tetragonal Ta5Ge3 [I4/mcm, No. 140], for T = 300 K
functional: DFT-r2SCAN
50% quantile of the κ_L-weighted phonon frequency distribution: 63 1/cm
90% quantile of the κ_L-weighted phonon frequency distribution: 120 1/cm

orthorhombic CuPdO2 [Pmna, No. 53], for T = 600 K
functional: DFT-r2SCAN
50% quantile of the κ_L-weighted phonon frequency distribution: 75 1/cm
90% quantile of the κ_L-weighted phonon frequency distribution: 176 1/cm

orthorhombic Tm(OH)2Cl [Pnma, No. 62], for T = 300 K
functional: r2SCAN+rVV10
50% quantile of the κ_L-weighted phonon frequency distribution: 59 1/cm
90% quantile of the κ_L-weighted phonon frequency distribution: 161 1/cm

monoclinic Ca3Ga2N4 [C2/m, No. 12], for T = 600 K
functional: DFT-r2SCAN
50% quantile of the κ_L-weighted phonon frequency distribution: 84 1/cm
90% quantile of the κ_L-weighted phonon frequency distribution: 249 1/cm

orthorhombic ordered Cd0.25Zn0.75O [Pmn21, No. 31], for T = 300 K
functional: DFT-r2SCAN
50% quantile of the κ_L-weighted phonon frequency distribution: 55 1/cm
90% quantile of the κ_L-weighted phonon frequency distribution: 158 1/cm

tetragonal In2SnSe [I-42d, No. 122], for T = 600 K
functional: r2SCAN+rVV10
50% quantile of the κ_L-weighted phonon frequency distribution: 25 1/cm
90% quantile of the κ_L-weighted phonon frequency distribution: 72 1/cm

AuCr2Se4 [Fd-3m], at 600 K
functional: DFT-r2SCAN
50% quantile of the κ_L-weighted phonon frequency distribution: 26 1/cm
90% quantile of the κ_L-weighted phonon frequency distribution: 106 1/cm

orthorhombic SrGaH5 [Pnma, No. 62], for T = 300 K
functional: DFT-r2SCAN
50% quantile of the κ_L-weighted phonon frequency distribution: 55 1/cm